r2SCAN+U+rVV10 predicts that CoBr2·2H2O (C2/m) has an isochoric heat capacity (50 K) of 46.8 J/(mol K), an isochoric heat capacity (100 K) of 88.2 J/(mol K), an isochoric heat capacity (200 K) of 130.5 J/(mol K), an isochoric heat capacity (298 K) of 149.4 J/(mol K), an isochoric heat capacity (600 K) of 172.8 J/(mol K) and an isochoric heat capacity (1000 K) of 188.1 J/(mol K). DFT (r2SCAN) predicts that PuB6 (Pm-3m) has an isochoric heat capacity (50 K) of 18.9 J/(mol K), an isochoric heat capacity (100 K) of 31.5 J/(mol K), an isochoric heat capacity (200 K) of 63.7 J/(mol K), an isochoric heat capacity (298 K) of 93.8 J/(mol K), an isochoric heat capacity (600 K) of 142.1 J/(mol K) and an isochoric heat capacity (1000 K) of 161.0 J/(mol K). DFT (r2SCAN) gives Ca2GaIrO6 (P2_1/c) an isochoric heat capacity (50 K) of 23 J/(mol K), an isochoric heat capacity (100 K) of 79 J/(mol K), an isochoric heat capacity (200 K) of 159 J/(mol K), an isochoric heat capacity (298 K) of 197 J/(mol K), an isochoric heat capacity (600 K) of 234 J/(mol K) and an isochoric heat capacity (1000 K) of 243 J/(mol K). r2SCAN+rVV10 gives SrMgTe2 (R-3m) an isochoric heat capacity (50 K) of 47.6 J/(mol K), an isochoric heat capacity (100 K) of 79.2 J/(mol K), an isochoric heat capacity (200 K) of 93.6 J/(mol K), an isochoric heat capacity (298 K) of 96.8 J/(mol K), an isochoric heat capacity (600 K) of 99.2 J/(mol K) and an isochoric heat capacity (1000 K) of 99.6 J/(mol K). DFT (r2SCAN) gives In2CrS4 (Imma) an isochoric heat capacity (50 K) of 43.4 J/(mol K), an isochoric heat capacity (100 K) of 97.3 J/(mol K), an isochoric heat capacity (200 K) of 145.6 J/(mol K), an isochoric heat capacity (298 K) of 160.3 J/(mol K), an isochoric heat capacity (600 K) of 170.8 J/(mol K) and an isochoric heat capacity (1000 K) of 173.6 J/(mol K). r2SCAN+rVV10 predicts that MnGeS3 (P2_1/c) has an isochoric heat capacity (50 K) of 31.0 J/(mol K), an isochoric heat capacity (100 K) of 64.5 J/(mol K), an isochoric heat capacity (200 K) of 99.0 J/(mol K), an isochoric heat capacity (298 K) of 111.5 J/(mol K), an isochoric heat capacity (600 K) of 121.0 J/(mol K) and an isochoric heat capacity (1000 K) of 123.5 J/(mol K). DFT (r2SCAN) gives Na3Ga(HPO4)(PO4)(OH) (C2/m) an isochoric heat capacity (50 K) of 46 J/(mol K), an isochoric heat capacity (100 K) of 121 J/(mol K), an isochoric heat capacity (200 K) of 216 J/(mol K), an isochoric heat capacity (298 K) of 274 J/(mol K), an isochoric heat capacity (600 K) of 355 J/(mol K) and an isochoric heat capacity (1000 K) of 389 J/(mol K). DFT (r2SCAN) predicts that LaSbF8 (P21/m) has an isochoric heat capacity (50 K) of 54 J/(mol K), an isochoric heat capacity (100 K) of 111 J/(mol K), an isochoric heat capacity (200 K) of 177 J/(mol K), an isochoric heat capacity (298 K) of 207 J/(mol K), an isochoric heat capacity (600 K) of 237 J/(mol K) and an isochoric heat capacity (1000 K) of 245 J/(mol K).